Computed values

## Cu1 I1 Ni1 O6 (space group P42nm, #102)
r²SCAN results
energy above hull: 4 meV/atom
cohesive energy: 3.57 eV/atom
states at Fermi level: 0.04 per eV per atom
unenhanced Sommerfeld coefficient: 0.81 mJ/(mol K²)
density: 6.18 g/cm³
formation energy with spin-orbit coupling: -0.579 eV/atom

## Pt1 Rh1 Y1 (space group Imma, #74)
r²SCAN results
energy above hull: 11 meV/atom
cohesive energy: 6.07 eV/atom
states at Fermi level: 0.77 per eV per atom
unenhanced Sommerfeld coefficient: 5.46 mJ/(mol K²)
density: 11.84 g/cm³
formation energy with spin-orbit coupling: -0.985 eV/atom

## Au8 In2 Zn1 (space group Immm, #71)
r²SCAN results
energy above hull: 16 meV/atom
cohesive energy: 3.20 eV/atom
states at Fermi level: 0.28 per eV per atom
unenhanced Sommerfeld coefficient: 7.4 mJ/(mol K²)
density: 15.01 g/cm³
formation energy with spin-orbit coupling: -0.143 eV/atom

## Cl2 Cu4 La5 O4 P4 (space group I4/mmm, #139)
r²SCAN results
energy above hull: 2 meV/atom
cohesive energy: 5.48 eV/atom
states at Fermi level: 0.22 per eV per atom
unenhanced Sommerfeld coefficient: 9.7 mJ/(mol K²)
density: 5.94 g/cm³

## Cu2 Sb1 Y2 (space group P4/mbm, #127)
r²SCAN results
energy above hull: 125 meV/atom
cohesive energy: 4.30 eV/atom
states at Fermi level: 0.54 per eV per atom
unenhanced Sommerfeld coefficient: 6.35 mJ/(mol K²)
density: 6.72 g/cm³
formation energy with spin-orbit coupling: -0.581 eV/atom

## N4 Ni1 Zr6 (space group Cmcm, #63)
r²SCAN results
energy above hull: 0.0 meV/atom
cohesive energy: 6.81 eV/atom
states at Fermi level: 0.45 per eV per atom
unenhanced Sommerfeld coefficient: 11.7 mJ/(mol K²)
density: 7.17 g/cm³

## Fe3 Sn1 (space group Pmmn, #59)
r²SCAN results
energy above hull: 115 meV/atom
cohesive energy: 4.20 eV/atom
states at Fermi level: 0.49 per eV per atom
unenhanced Sommerfeld coefficient: 4.68 mJ/(mol K²)
density: 8.39 g/cm³
formation energy with spin-orbit coupling: 0.116 eV/atom

## CsCl-type CaPd (space group Pm-3m)
r²SCAN results
energy above hull: 11 meV/atom
cohesive energy: 3.75 eV/atom
states at Fermi level: 0.33 per eV per atom
unenhanced Sommerfeld coefficient: 1.54 mJ/(mol K²)
density: 5.65 g/cm³

## La6 Sn2 Zn1 (space group P-62m, #189)
r²SCAN results
energy above hull: 6 meV/atom
cohesive energy: 4.08 eV/atom
states at Fermi level: 0.73 per eV per atom
unenhanced Sommerfeld coefficient: 15.48 mJ/(mol K²)
density: 6.48 g/cm³
formation energy with spin-orbit coupling: -0.569 eV/atom

## CuMnCl4 (space group P2/m)
r2SCAN+U+rVV10 results
energy above hull: 39 meV/atom
states at Fermi level: 0.42 per eV per atom
unenhanced Sommerfeld coefficient: 6.00 mJ/(mol K²)
density: 3.33 g/cm³

## Co5 Mo1 Ti6 (space group Immm, #71)
r²SCAN results
energy above hull: 10 meV/atom
cohesive energy: 5.13 eV/atom
states at Fermi level: 0.50 per eV per atom
unenhanced Sommerfeld coefficient: 14.3 mJ/(mol K²)
density: 6.86 g/cm³

## Ge2AsTe4 (space group C2/m)
r2SCAN+rVV10 results
energy above hull: 81 meV/atom
cohesive energy: 2.99 eV/atom
states at Fermi level: 0.32 per eV per atom
unenhanced Sommerfeld coefficient: 5.32 mJ/(mol K²)
density: 6.20 g/cm³
formation energy with spin-orbit coupling: 0.042 eV/atom

## ordered Ba0.5Ca0.5Pt2 (space group F-43m, #216)
r²SCAN results
energy above hull: 50 meV/atom
cohesive energy: 5.37 eV/atom
states at Fermi level: 0.75 per eV per atom
unenhanced Sommerfeld coefficient: 5.28 mJ/(mol K²)
density: 13.24 g/cm³
formation energy with spin-orbit coupling: -0.858 eV/atom

## Au4 Ge1 Sr2 Zn3 (space group P-4m2, #115)
r²SCAN results
energy above hull: 34 meV/atom
cohesive energy: 3.10 eV/atom
states at Fermi level: 0.33 per eV per atom
unenhanced Sommerfeld coefficient: 7.7 mJ/(mol K²)
density: 9.62 g/cm³
formation energy with spin-orbit coupling: -0.559 eV/atom

## Au14 Cu1 Pt1 (space group Amm2, #38)
r²SCAN results
energy above hull: 29 meV/atom
cohesive energy: 3.59 eV/atom
states at Fermi level: 0.36 per eV per atom
unenhanced Sommerfeld coefficient: 13.6 mJ/(mol K²)
density: 18.33 g/cm³
formation energy with spin-orbit coupling: 0.005 eV/atom

## Ba3Pd2Zn2 (space group Immm)
r²SCAN results
energy above hull: 43 meV/atom
cohesive energy: 2.92 eV/atom
states at Fermi level: 0.65 per eV per atom
unenhanced Sommerfeld coefficient: 10.71 mJ/(mol K²)
density: 5.96 g/cm³

## Co1 Zn1 (space group Pmma, #51)
r²SCAN results
energy above hull: 89 meV/atom
cohesive energy: 3.07 eV/atom
states at Fermi level: 0.67 per eV per atom
unenhanced Sommerfeld coefficient: 3.16 mJ/(mol K²)
density: 8.60 g/cm³

## La7CuBr12 (space group R-3)
r2SCAN+rVV10 results
energy above hull: 53 meV/atom
cohesive energy: 4.41 eV/atom
states at Fermi level: 0.40 per eV per atom
unenhanced Sommerfeld coefficient: 19.0 mJ/(mol K²)
density: 4.84 g/cm³

## Pt3Au2Ga8 (space group Cmmm)
r²SCAN results
energy above hull: 105 meV/atom
cohesive energy: 3.98 eV/atom
states at Fermi level: 0.30 per eV per atom
unenhanced Sommerfeld coefficient: 9.2 mJ/(mol K²)
density: 11.28 g/cm³
formation energy with spin-orbit coupling: -0.394 eV/atom

## Al1 Ir1 O6 Pb1 (space group P-31c, #163)
r²SCAN results
energy above hull: 56 meV/atom
cohesive energy: 4.94 eV/atom
states at Fermi level: 0.08 per eV per atom
unenhanced Sommerfeld coefficient: 1.80 mJ/(mol K²)
density: 8.49 g/cm³
formation energy with spin-orbit coupling: -1.521 eV/atom

## Ca8 In2 Ru1 (space group C2/m, #12)
r²SCAN results
energy above hull: 67 meV/atom
cohesive energy: 2.74 eV/atom
states at Fermi level: 0.51 per eV per atom
unenhanced Sommerfeld coefficient: 13.3 mJ/(mol K²)
density: 3.15 g/cm³

## Co5 Gd1 P3 (space group Pnma, #62)
r²SCAN results
energy above hull: 0.0 meV/atom
cohesive energy: 4.95 eV/atom
states at Fermi level: 0.38 per eV per atom
unenhanced Sommerfeld coefficient: 8.01 mJ/(mol K²)
density: 8.27 g/cm³

## Al1 Ca1 Cu1 (space group Pbcm, #57)
r²SCAN results
energy above hull: 25 meV/atom
cohesive energy: 3.46 eV/atom
states at Fermi level: 0.48 per eV per atom
unenhanced Sommerfeld coefficient: 3.39 mJ/(mol K²)
density: 3.62 g/cm³

## Ag3 Ba2 Bi4 Mg1 (space group P-4m2, #115)
r2SCAN+rVV10 results
energy above hull: 23 meV/atom
cohesive energy: 3.15 eV/atom
states at Fermi level: 0.11 per eV per atom
unenhanced Sommerfeld coefficient: 2.7 mJ/(mol K²)
density: 8.25 g/cm³
formation energy with spin-orbit coupling: -0.526 eV/atom

## Bi3 La1 (space group Pm-3m, #221)
r2SCAN+rVV10 results
energy above hull: 28 meV/atom
cohesive energy: 3.60 eV/atom
states at Fermi level: 0.54 per eV per atom
unenhanced Sommerfeld coefficient: 5.12 mJ/(mol K²)
density: 10.32 g/cm³
formation energy with spin-orbit coupling: -0.623 eV/atom

## Al18 Mg3 W2 (space group Fd-3m, #227)
r²SCAN results
energy above hull: 0.0 meV/atom
cohesive energy: 3.83 eV/atom
states at Fermi level: 0.24 per eV per atom
unenhanced Sommerfeld coefficient: 12.9 mJ/(mol K²)
density: 3.97 g/cm³
formation energy with spin-orbit coupling: -0.101 eV/atom

## HfNb4Mo5 (space group P4/mmm)
r²SCAN results
energy above hull: 42 meV/atom
cohesive energy: 6.12 eV/atom
states at Fermi level: 0.79 per eV per atom
unenhanced Sommerfeld coefficient: 18.6 mJ/(mol K²)
density: 10.09 g/cm³
formation energy with spin-orbit coupling: -0.096 eV/atom

## V4FeGe3 (space group I4/mcm)
r²SCAN results
energy above hull: 0.0 meV/atom
cohesive energy: 4.72 eV/atom
states at Fermi level: 0.38 per eV per atom
unenhanced Sommerfeld coefficient: 7.04 mJ/(mol K²)
density: 7.16 g/cm³

## Mg1 Zn1 Zr1 (space group P4mm, #99)
r²SCAN results
energy above hull: 43 meV/atom
cohesive energy: 3.13 eV/atom
states at Fermi level: 0.54 per eV per atom
unenhanced Sommerfeld coefficient: 3.81 mJ/(mol K²)
density: 5.15 g/cm³

## In4 Ni1 Yb1 (space group Cmcm, #63)
r²SCAN results
energy above hull: 4 meV/atom
cohesive energy: 3.11 eV/atom
states at Fermi level: 0.46 per eV per atom
unenhanced Sommerfeld coefficient: 6.48 mJ/(mol K²)
density: 8.73 g/cm³
formation energy with spin-orbit coupling: -0.399 eV/atom

## Ca8Pd2Au3 (space group Cmmm)
r²SCAN results
energy above hull: 66 meV/atom
cohesive energy: 3.32 eV/atom
states at Fermi level: 0.54 per eV per atom
unenhanced Sommerfeld coefficient: 16.6 mJ/(mol K²)
density: 5.18 g/cm³
formation energy with spin-orbit coupling: -0.622 eV/atom

## Al1 Mg2 Pt2 (space group Immm, #71)
r²SCAN results
energy above hull: 14 meV/atom
cohesive energy: 4.59 eV/atom
states at Fermi level: 0.29 per eV per atom
unenhanced Sommerfeld coefficient: 3.45 mJ/(mol K²)
density: 8.97 g/cm³
formation energy with spin-orbit coupling: -0.891 eV/atom